Simulation summary

Formula & Space group & System & Method & Result \\
\hline
TaNbV$_3$ & #8 & at 6 GPa & SevenNet-0 (machine-learned potential) & lowest optical-branch frequency at the BZ center (negative for an imaginary mode) 93.30 cm⁻¹ \\
AgZrTeO6 & C2/c & - & r2SCAN & B/G 2.16; longitudinal wave velocity 4.62 km s⁻¹; speed of sound (transverse waves) 2.47 km s⁻¹; Debye-averaged speed of sound 2.76 km s⁻¹; θ$_D$ 346 K; minimum lattice thermal conductivity 0.94 W m⁻¹ K⁻¹ \\